{"compound": "theta-Al2O3", "space_group": "C2/m", "system": "electrons", "method": "r2SCAN + SOC", "Seebeck coefficient α for a doping density of 1e+18/cm³ at 600 K [μV K⁻¹]": -464, "Seebeck coefficient α for a doping density of 1e+19/cm³ at 600 K [μV K⁻¹]": -270, "Seebeck coefficient α for a doping density of 1e+20/cm³ at 600 K [μV K⁻¹]": -104}
{"compound": "amorphous Hf0.52Si0.32La0.16OxNy (N/(N+O) = 0.2)", "method": "r2SCAN+rVV10", "remark": "a learned potential made the glass; this method failed its lab check; its conductivities tend to be low", "thermal conductivity at 100 K from Allen-Feldman theory [W/m·K]": 0.348, "thermal conductivity at 150 K from Allen-Feldman theory [W/m·K]": 0.465, "thermal conductivity at 200 K from Allen-Feldman theory [W/m·K]": 0.552, "thermal conductivity at 250 K from Allen-Feldman theory [W/m·K]": 0.617, "thermal conductivity at 400 K from Allen-Feldman theory [W/m·K]": 0.727, "thermal conductivity at 500 K from Allen-Feldman theory [W/m·K]": 0.764}
{"compound": "ordered K1.5Na0.5MoO4", "space_group": "C2/c", "method": "r2SCAN", "rms vibrational amplitude of K in the a direction at 298 K [Å]": 0.177, "√⟨u_b²⟩ of K at 298 K [Å]": 0.156, "r.m.s. amplitude of thermal vibration of K along the c-axis at T = 298 K [Å]": 0.136, "rms vibrational amplitude of Na in the a direction at 298 K [Å]": 0.121, "√⟨u_b²⟩ of Na at 298 K [Å]": 0.126, "r.m.s. amplitude of thermal vibration of Na along the c-axis at T = 298 K [Å]": 0.129}
{"compound": "face-centered cubic Pt(100)/tetragonal PdS(001) interface", "method": "r2SCAN+rVV10 with HSE06 band edges", "remark": "this method failed a lab check: a barrier's change between two metals on one substrate", "electron barrier height [eV]": -0.08, "hole barrier height [eV]": 0.96}
{"compound": "Ag2SeSnTe2", "space_group": "Cmc21", "method": "r2SCAN + SOC", "remark": "The undoped crystal's own electrons and holes change the coefficient by 10 μV/K or more up to 10¹⁹ per cm³ at 300 K, up to 10²⁰ at 600 K and up to 10²⁰ at 900 K, and the second set's often at heavier doping and lower temperature too. Those values, of which some even have their sign reversed, hang on the gap, and on giving electrons and holes the same relaxation time. r2SCAN usually makes a gap too narrow. HSE06 gives these bands a gap of 0.37 eV", "intrinsic σ/τ along c at 300 K [×10¹⁸ per Ω m s]": 0.30, "intrinsic σ/τ along c at 600 K [×10¹⁸ per Ω m s]": 1.6, "intrinsic σ/τ along c at 900 K [×10¹⁸ per Ω m s]": 3.2}
{"compound": "Fe5S4", "space_group": "I4/m", "method": "PET-OMat-S (machine-learned potential)", "elastic stiffness constant C44 [GPa]": 51.67, "ν (Hill average)": -0.293, "isotropic aggregate VP [km s⁻¹]": 3.535, "polycrystalline transverse sound velocity [km s⁻¹]": 2.769, "θD^el [K]": 372.3}
{"compound": "GaPtZr4", "space_group": "I422", "method": "HSE06", "softest optical mode frequency at q = 0 (negative if unstable) [1/cm]": 55.86}
{"compound": "HgRa2Sb2", "space_group": "Ibam", "method": "r2SCAN+rVV10", "E_hull [meV/atom]": 0.0, "cohesive energy [eV per atom]": 2.86, "crystal density [g/cm3]": 7.39, "energy of formation including the spin-orbit interaction [eV per atom]": -0.934}
{"compound": "Sc3Ga3Si", "space_group": "Imm2", "method": "r2SCAN", "principal EFG component Vzz at the Si site [×10²¹ V/m²]": -1.48, "η of the EFG at Si": 0.56}
{"compound": "CsF4Hg", "space_group": "C2/c", "method": "r2SCAN shifted to the HSE06 gap", "long-wavelength refractive index": 1.70, "electronic dielectric constant": 2.89, "optical constant n at 589 nm": 1.89, "static electronic birefringence": 0.313, "birefringence Δn at 589 nm": 0.598, "threshold energy for direct absorption of 1 per micrometer [eV]": 2.36}
{"compound": "GaIrNb", "space_group": "P-6m2", "method": "r2SCAN", "electronic DOS at the Fermi energy [per eV per atom]": 0.37}
{"compound": "Cu4Ge3La2Zn", "space_group": "P-4m2", "method": "r2SCAN", "L* value": 74, "a*": 2, "color parameter b*": 0.00, "colour coordinate C* (CIELAB)": 2}
{"compound": "orthorhombic-I HfO2", "measured": "HfO2 (phase not stated): refractive index 1.95 (infrared), electronic permittivity 4 (refractive index squared)", "method": "r2SCAN shifted to the HSE06 gap", "long-wavelength refractive index": 2.10, "electronic dielectric constant": 4.41, "optical constant n at 589 nm": 2.13, "static electronic birefringence": 0.045, "birefringence Δn at 589 nm": 0.049, "Abbe no.": 50}
{"compound": "Cl8Hg2PdTl2", "space_group": "C2/m", "system": "CB electrons", "method": "r2SCAN + SOC", "Seebeck coefficient α for a doping density of 1e+18/cm³ at 900 K [μV K⁻¹]": -744, "Seebeck coefficient α for a doping density of 1e+19/cm³ at 900 K [μV K⁻¹]": -545, "Seebeck coefficient α for a doping density of 1e+20/cm³ at 900 K [μV K⁻¹]": -346, "Seebeck coefficient α for a doping density of 1e+21/cm³ at 900 K [μV K⁻¹]": -136}
{"compound": "F6InMoRb2", "space_group": "Fm-3m", "method": "r2SCAN+U", "maximum local spin magnetic moment μ_spin within a sphere [Bohr magnetons]": 1.75}
{"compound": "BaSe3", "space_group": "P-421m", "method": "r2SCAN+rVV10", "remark": "without LO-TO splitting", "ω_max(Γ) [1/cm]": 253}
{"compound": "BaWO4", "space_group": "P21/c", "system": "K on Ba's site, site 4e at 0.5 0.56 0.85", "method": "r2SCAN with HSE06 band edges", "no. of unpaired e⁻ (charge +1)": 0.00, "no. of unpaired e⁻ (charge 0)": 1, "no. of unpaired e⁻ (charge -1)": 0.00}
{"compound": "Sr2DyNbO6", "space_group": "P21/c", "system": "at 300 K", "method": "r2SCAN", "ω at 50% κph accumulation (100 nm grains) [1/cm]": 71, "ω at 90% κph accumulation (100 nm grains) [1/cm]": 218}
{"compound": "AuPd6Rh", "space_group": "P4/mmm", "method": "r2SCAN", "K0 [GPa]": 185}
{"compound": "C21H15NS2", "space_group": "P-1", "method": "r2SCAN+rVV10 shifted to the HSE06 gap", "long-wavelength refractive index": 2.00, "electronic dielectric constant": 4.00, "optical constant n at 589 nm": 2.18, "static electronic birefringence": 0.541, "birefringence Δn at 589 nm": 0.835, "threshold energy for direct absorption of 1 per micrometer [eV]": 2.81}
{"compound": "AtNTh", "space_group": "P4/nmm", "method": "r2SCAN+rVV10 shifted to the HSE06 gap", "long-wavelength refractive index": 2.48, "electronic dielectric constant": 6.14, "optical constant n at 589 nm": 2.60, "static electronic birefringence": 0.121, "birefringence Δn at 589 nm": 0.140, "Abbe no.": 17}
{"compound": "P6/mmm YSi2(10-10) on P-4m2 AlGaAs2(001) [zincblende (100)]", "method": "r2SCAN+rVV10", "smallest cross-interface atomic separation [Å]": 2.50, "interface dipole [eV]": -0.333}
{"compound": "Cd2Li3O6Ru", "space_group": "C2/m", "method": "r2SCAN", "mh* along b [m_e]": 2.3, "hole effective mass at 13° from the a axis [m_e]": 5.3, "hole effective mass at 13° from the normal to the ab plane [m_e]": 16}
{"compound": "ordered YOI0.75Br0.25", "space_group": "Cm", "method": "r2SCAN+D3(BJ)", "softest optical mode frequency at q = 0 (negative if unstable) [1/cm]": 14.27}